r2SCAN+U gives VMoO5 (Cm, no. 8) an elastic constant (C46) of 5.0 GPa.
r²SCAN gives CaYCuSe2S (Cmcm, no. 63) an elastic constant (C44) of 8.0 GPa, an elastic constant (C55) of 33.9 GPa and an elastic constant (C66) of 39.6 GPa.
r²SCAN predicts that Y2Mo3O12 (C2/c, no. 15) has an elastic constant (C11) of 130 GPa, an elastic constant (C12) of 30.3 GPa, an elastic constant (C13) of 74.6 GPa, an elastic constant (C22) of 128 GPa, an elastic constant (C23) of 60.7 GPa and an elastic constant (C33) of 132 GPa.
r²SCAN predicts that LaZrP2 (R-3m) has an elastic constant (C11) of 179 GPa, an elastic constant (C12) of 51.8 GPa, an elastic constant (C13) of 76.4 GPa, an elastic constant (C33) of 180 GPa, an elastic constant (C44) of 87.1 GPa and an elastic constant (C14) of 28.9 GPa.